Formula  Space group  System  Method  Remark  Result
HfNi5Sb  P4/mmm  -  DFT (r2SCAN)  -  elastic constant (C11) 197 GPa; elastic constant (C12) 147 GPa; elastic constant (C13) 135 GPa; elastic constant (C33) 227 GPa; elastic constant (C44) 51.8 GPa; elastic constant (C66) 87.8 GPa
Sc6Si2C  Fm-3m  (111) facet, 10.0 Å thick film  hybrid DFT (HSE06)  -  work function 3.75 eV
CaPdAgGa  R3m  -  r2SCAN+SOC  -  energy of formation -0.50 eV/atom
K4Ge9O20  I41/a  -  DFT (r2SCAN)  -  shear modulus 35.6 GPa; Young's modulus 89.1 GPa; Poisson ratio 0.25; density 4.00 g/cm³; hydrostatic bulk modulus 59.3 GPa; universal anisotropy index 0.15
C21H14N2O2  P-1  -  r2SCAN+rVV10  -  energy above hull 289 meV/atom; cohesive energy 5.37 eV/atom; density 1.45 g/cm³
ordered Hg0.75Cd0.25S  I-42m  holes  HSE06+SOC  -  Seebeck coefficient at 900 K (doping 1e+18 per cm³) 493 μV/K; Seebeck coefficient at 900 K (doping 1e+19 per cm³) 511 μV/K; Seebeck coefficient at 900 K (doping 1e+20 per cm³) 318 μV/K; Seebeck coefficient at 900 K (doping 1e+21 per cm³) 138 μV/K
KZnInP2  C2/m  -  r2SCAN+rVV10  -  volume 25.3 Å³/atom
Ca2In8Sn  Cmmm  -  DFT-LDA  -  density of states within about 0.4 eV of the Fermi level 0.503 states/eV per atom
AgZn2InSe4  I-42m  temperature: 900, bands: hse06, carriers: electrons, doping: 19  perturbation theory (r2SCAN)  -  electronic permittivity, as AMSET was given it 7.3
Ti3AuN  Pm-3m  -  revTPSS  the magnetic order is undecided  largest atomic moment 0.12 μB; magnetisation 0.10 T; size of the spin polarisation at Fermi level 43 %; lead of parallel spins over the best other order 2 meV per magnetic atom
CdZn2S3  Cc  vacant Cd site (Va(Cd)), at the allowed chemical potentials that minimize its formation energy  r2SCAN with HSE06 band edges  -  formation energy with Fermi level in mid gap 1.66 eV
Hf2GaN  P63/mmc  -  DFT (r2SCAN)  -  field gradient Vzz (Hf) 5.64 ×10²¹ V/m²; field gradient's asymmetry (Hf) 0.00; quadrupole coupling size (Hf) 459 MHz; highest NQR line (Hf) 98.4 MHz; field gradient Vzz (Ga) -14.7 ×10²¹ V/m²; field gradient's asymmetry (Ga) 0.00
hexagonal close-packed Tc  -  -  RPBE  -  elastic constant C33 524 GPa; elastic constant C44 114 GPa; elastic constant C66 122 GPa
ordered Mg0.25Cd0.5Zn0.25Se  I-4  -  DFT (r2SCAN)  signs depend on the cell's orientation  second-harmonic coefficient (d14) -18.2 pm/V; second-harmonic coefficient (d31) -0.86 pm/V
Sc2Mg3Pt4  C2/m  -  DFT (r2SCAN)  -  mean Bader basin volume (Sc) 10.2 Å³; mean Bader basin volume (Mg) 5.8 Å³; mean Bader basin volume (Pt) 28.6 Å³
ordered Ga0.2Al0.8Sb  Imm2  vacant Ga site (Va(Ga)), at the allowed chemical potentials that minimize its formation energy  r2SCAN+rVV10 with HSE06 band edges  further charges may be stable  formation energy with Fermi level in mid gap 2.04 eV